Calculated properties

According to WC, BaGa2GeO6 (R-3, #148) (R-3 order with 33% unlike pairs) (remark: doubtful: it includes the strain energy of another functional's geometry) has a total energy with respect to the R-3 configuration with 67% unlike-atom pairs of 82.75 meV/atom.